Calculated properties

Crystal & Space group & Method & Remark & Energy of mixing from LaRh2Zn3 and LaRh2In3 in the P6/mmm structure [meV/atom] \\
\hline
orthorhombic La$_2$Rh$_4$ZnIn$_5$ intermetallic & Cmmm & GGA-PBEsol & doubtful: the cell and its end members may not have kept one structure & 4.271 \\